PBE gives AlNbO4 in Cmcm a unit cell volume of 292.6 Å³, a number of formula units Z of 4 and a volume per atom of 12.19 Å³.
PBEsol gives Pb4Zn4Se2Te3S3 in Pm (remark: doubtful: the cells may differ in a second way, such as a distortion that only some of them made, so their differences needn't come from the stated change) a unit cell volume of 418.8 Å³, a number of atoms in the cell of 16 and a volume per atom of 26.18 Å³.
HSE06 gives Ge4C in R3m a unit cell volume (hexagonal axes) of 550.8 Å³ and a number of formula units Z of 6.
HSE06 gives Ba3Fe3NbSi2O14 in P321 a unit cell volume of 334.0 Å³ and a number of atoms in the cell of 23.
r2SCAN gives Sc2CoAgC in P4/mmm a unit cell volume (Z = 1) of 76.95 Å³ and a volume per atom of 15.39 Å³.
r2SCAN predicts that Y4Co in Fdd2 has a unit cell volume of 1179 Å³, a number of formula units Z of 8 and a volume per atom of 29.47 Å³.
r2SCAN+U predicts that Li3Cr2O5 in P-1 has a unit cell volume (20 atoms) of 168.2 Å³.
PET-OMAD-S (machine-learned potential) gives CaHfTa2O8 in P2 a unit cell volume of 146.9 Å³ and a number of formula units Z of 1.
PBEsol predicts that RbKS in F-43m has a unit cell volume of 426.0 Å³ and a number of formula units Z of 4.
r2SCAN gives Sr2CaMg3 in P4/mmm a unit cell volume of 210.4 Å³ and a number of atoms in the cell of 6.
PET-OMAD-S (machine-learned potential) gives AuGa in Pnma a unit cell volume (8 atoms) of 138.6 Å³ and a volume per atom of 17.33 Å³.
BLYP predicts that BiAlO2S in P4mm has a unit cell volume (5 atoms) of 81.70 Å³ and a volume per atom of 16.34 Å³.
MACE-MPA-0 (machine-learned potential) predicts that Cd2STe in P3m1 has a unit cell volume of 125.9 Å³, a number of formula units Z of 1 and a volume per atom of 31.48 Å³.
LDA gives Ti3MgC in Pm-3m a unit cell volume of 73.15 Å³ and a number of atoms in the cell of 5.
PET-OMat-S+D3(BJ) (machine-learned potential) predicts that Na4Ag2Br3Cl3 in Amm2 has a unit cell volume of 554.5 Å³ and a number of atoms in the cell of 24.
rVV10 gives Bi2Sb4Se3Te6 in Cm a unit cell volume (30 atoms) of 984.5 Å³ and a volume per atom of 32.82 Å³.
r2SCAN+U gives Co2Ga4O9 in C2/m a unit cell volume of 600.0 Å³ and a number of atoms in the cell of 60.
HSE06 gives BaAg2SnS3Se in P1 a unit cell volume of 211.7 Å³ and a number of atoms in the cell of 8.
PBEsol gives Ba2ZrTiO6 in Pmm2 a unit cell volume of 137.4 Å³ and a number of atoms in the cell of 10.
r2SCAN gives Ta2WNb in F-43m a unit cell volume (16 atoms) of 278.5 Å³.
PET-OMat (a learned potential that was trained on PBE), at its own relaxed structure and not DFT's predicts that AuSe in C2/m has a unit cell volume (8 atoms) of 253.8 Å³ and a volume per atom of 31.72 Å³.
LDA predicts that Cs2AgCl in Cmcm has a unit cell volume (Z = 4) of 613.3 Å³ and a volume per atom of 38.33 Å³.
optB88-vdW predicts that Ba2GdInSe5 in Cmc2_1 has a unit cell volume of 1092 Å³ and a number of formula units Z of 4.
BEEF-vdW predicts that Al3B2As5 in Imm2 has a unit cell volume (20 atoms) of 391.0 Å³.
PBEsol predicts that bcc Bi has a unit cell volume (2 atoms) of 60.02 Å³ and a volume per atom of 30.01 Å³.
r2SCAN gives CaGa4 in C2/m a unit cell volume of 198.5 Å³ and a number of atoms in the cell of 10.
r2SCAN gives Fe2MnAl in I4/mmm a unit cell volume (8 atoms) of 101.2 Å³ and a volume per atom of 12.65 Å³.
PBE+D3(BJ) predicts that HfSeTe in P3m1 has a unit cell volume (3 atoms) of 79.41 Å³ and a volume per atom of 26.47 Å³.
PBEsol gives TaCoIrNi in Pmmm a unit cell volume (Z = 1) of 51.31 Å³.
PBEsol predicts that La2ZnIn3 in Cm has a unit cell volume (Z = 2) of 310.0 Å³.
PBEsol predicts that CuRhAl2 in P4/mmm has a unit cell volume of 52.26 Å³ and a number of atoms in the cell of 4.
r2SCAN predicts that ThNi2Si2 in I4/mmm has a unit cell volume of 157.7 Å³, a number of formula units Z of 2 and a volume per atom of 15.77 Å³.